DFT (PBEsol) gives AlY2Sc (space group P4/mmm) a cell volume (4 atoms) of 101.4 Å³ and a volume per atom of 25.35 Å³. MACE-MPA-0 (machine-learned potential) predicts that gallia (Ga$_2$O$_3$) (space group #12) (remark: doubtful) has a cell volume of 342.7 Å³ and a number of atoms in the cell of 30. hybrid DFT (HSE06) predicts that Mg10Ni5Sc4O21 (space group C2/m) has a cell volume of 800.0 Å³ and a number of formula units Z of 2. DFT (PBEsol) predicts that alpha-zirconium has a cell volume of 44.98 Å³ and a number of atoms in the cell of 2. DFT (LDA) gives Rh$_4$ZnMgO$_8$ (space group #216) a cell volume of 601.2 Å³ and a number of formula units Z of 4. HSE06+D3 gives indium(III) bromide (InBr$_3$) (space group #12) a cell volume (16 atoms) of 522.3 Å³. GFN1-xTB (tight binding) gives iridium (Ir) (space group #227) a cell volume of 392.1 Å³ and a number of atoms in the cell of 24. DFT (PBEsol) predicts that AlMnY (space group #129) has a cell volume of 118.3 Å³, a number of formula units Z of 2 and a volume per atom of 19.72 Å³.